Simulation summary

r2SCAN meta-GGA gives Ag3In2(AsO4)3 (C2/c, No. 15) an elastic constant C11 of 131 GPa, an elastic constant C12 of 53.7 GPa, an elastic constant C13 of 77.9 GPa, an elastic constant C22 of 132 GPa, an elastic constant C23 of 69.3 GPa and an elastic constant C33 of 169 GPa.

r2SCAN meta-GGA predicts that Ni2CuZn3 (P4/mmm, No. 123) has a shear modulus G of 51.7 GPa, a Young modulus of 140 GPa, a Poisson's ratio ν of 0.35, a ρ_calc of 8.79 g/cc, a modulus of hydrostatic compression of 155 GPa and a universal anisotropy of 5.9.